[r2SCAN+rVV10 with HSE06 band edges] Fm-3m Ni(111) on R-3m B(10-11) (remark: this method failed a lab check: a barrier's change between two metals on one substrate): Schottky barrier to the conduction band = 1.69 eV, Schottky barrier to the valence band = 0.361 eV